triclinic V3Zn2O8 (#1) by r²SCAN+U → elastic constant (C11) 271 GPa, elastic constant (C12) 95.0 GPa, elastic constant (C13) 110 GPa, elastic constant (C22) 192 GPa, elastic constant (C23) 134 GPa, elastic constant (C33) 225 GPa
triclinic AgCaF6 (#2) by r²SCAN → elastic constant (C11) 81.5 GPa, elastic constant (C12) 15.2 GPa, elastic constant (C13) 32.8 GPa, elastic constant (C22) 61.9 GPa, elastic constant (C23) 48.3 GPa, elastic constant (C33) 81.7 GPa
tetragonal ZnAuPtMg (#119) by r²SCAN → elastic constant (C11) 160 GPa, elastic constant (C12) 108 GPa, elastic constant (C13) 130 GPa, elastic constant (C33) 166 GPa, elastic constant (C44) 67.1 GPa, elastic constant (C66) 17.9 GPa
cubic AuPdLaCa (#216) by r²SCAN → elastic constant (C11) 102 GPa, elastic constant (C12) 51.4 GPa, elastic constant (C44) 21.4 GPa
monoclinic Bi2Sr6AsN (#14) by r²SCAN+rVV10 → elastic constant (C44) 24.0 GPa, elastic constant (C55) 22.1 GPa, elastic constant (C66) 25.6 GPa, elastic constant (C15) 1.8 GPa, elastic constant (C25) 1.1 GPa, elastic constant (C35) -4.3 GPa
orthorhombic Cu2SrSe2 (#62) by r²SCAN → elastic constant (C11) 92.7 GPa, elastic constant (C12) 43.0 GPa, elastic constant (C13) 53.1 GPa, elastic constant (C22) 121 GPa, elastic constant (C23) 39.8 GPa, elastic constant (C33) 122 GPa
yavapaiite (KFeS2O8) by r²SCAN+U → elastic constant (C11) 71.4 GPa, elastic constant (C12) 34.7 GPa, elastic constant (C13) 8.9 GPa, elastic constant (C22) 149 GPa, elastic constant (C23) 25.6 GPa, elastic constant (C33) 50.0 GPa
Rh5Pt3 (P4/mmm) by r²SCAN → elastic constant (C11) 464 GPa, elastic constant (C12) 153 GPa, elastic constant (C13) 202 GPa, elastic constant (C33) 384 GPa, elastic constant (C44) 150 GPa, elastic constant (C66) 102 GPa